DFT results

r2SCAN gives Li2Nb3O3 (Cm) a cell volume per atom of 11.4 A^3/atom.
MACE-MPA-0 (machine-learned potential) predicts that Ca2TiO4 (I4/mmm) has a cell volume per atom of 12.7 A^3/atom.
PET-OMat-S (machine-learned potential) gives HfSi2O6 (C222, No. 21) (5 GPa) a cell volume per atom of 16.4 A^3/atom.
PBEsol gives Ca3AlO4F (I4/mcm) a cell volume per atom of 11.9 A^3/atom.